[r2SCAN+rVV10] AlAg (space group P6̄m2, No. 187): volume of the unit cell (2 atoms) = 32.46 Å³
[r2SCAN] Fe₄LaSi₂ (space group I4/mmm, No. 139): volume of the unit cell = 203.8 Å³, number of formula units Z = 2, volume per atom = 14.56 Å³
[r2SCAN+U+rVV10] Mn2CrBrCl5 (space group P1): cell volume (9 atoms) = 210.6 Å³
[AM05] Rh₂Ru₇ (space group P3̄1m, No. 162): volume of the unit cell (9 atoms) = 119.9 Å³, volume per atom = 13.33 Å³
[PBE] SnZn2O3 (space group Cmc21): cell volume = 341.0 Å³, number of formula units Z = 4, volume per atom = 14.21 Å³
[PBEsol] Ga2TaSbO8 (space group Cmmm): cell volume V (24 atoms) = 261.8 Å³
[HSE12s] SnV₄Zr₄Ge₃ (space group I4mm, No. 107): unit cell volume = 416.3 Å³, number of atoms in the cell = 24
[PBEsol] YInGaAlP4 (space group Pm): conventional cell volume = 190.6 Å³, number of formula units Z = 1
[SevenNet-0 (machine-learned potential)] AlInPAs (space group P3m1, No. 156): unit cell volume = 298.0 Å³, number of formula units Z = 3
[r2SCAN+U] Ni₄CdO₅ (space group P4/nmm, No. 129): conventional cell volume = 201.0 Å³, number of formula units Z = 2
[PET-OMAD-S (machine-learned potential)] La2Sc2Ge2N (space group I4/mmm): cell volume V = 302.0 Å³, number of atoms in the cell = 14
[r2SCAN] GaZn₁₁Zr (space group C2/m, No. 12): volume of the conventional unit cell = 383.2 Å³, number of atoms in the cell = 26, volume per atom = 14.74 Å³
[PET-OMAD-S (machine-learned potential)] GaAl2 (space group I4/mmm): cell volume V (Z = 2) = 98.75 Å³
[optB88-vdW] Y₂S₃ (space group C2/c, No. 15): unit cell volume = 507.7 Å³, number of formula units Z = 4
[r2SCAN+rVV10] TlAlCl4 (space group I41/a): cell volume V = 679.7 Å³, number of atoms in the cell = 24
[HSE06] NbBC (space group P-6m2): cell volume V = 109.1 Å³, number of atoms in the cell = 12, volume per atom = 9.089 Å³
[LDA] fluorite-type ScH₂: volume of the unit cell (12 atoms) = 102.1 Å³
[r2SCAN+rVV10] SnLu₂Te₄ (space group C2/m, No. 12): conventional cell volume = 472.2 Å³, number of atoms in the cell = 14
[PBEsol] TiSi₂C₂Sn (space group Imm2, No. 44): unit cell volume (Z = 2) = 176.7 Å³, volume per atom = 14.73 Å³
[optB86b-vdW] TiRb₂P₂ (space group Ibam, No. 72): cell volume (Z = 4) = 620.8 Å³
[r2SCAN] Ta2Fe3Ge (space group P63/mmc): cell volume V = 163.1 Å³, number of formula units Z = 2, volume per atom = 13.59 Å³
[LDA] W₂NiCoSb₄ (space group P3̄m1, No. 164): unit-cell volume (Z = 1) = 142.6 Å³, volume per atom = 17.83 Å³
[HSE06] Ag₃K₂RbC₆ (space group C2/m, No. 12): cell volume (24 atoms) = 617.5 Å³, volume per atom = 25.73 Å³
[r2SCAN] Zr3SnN (space group Cmcm): unit-cell volume (Z = 4) = 367.2 Å³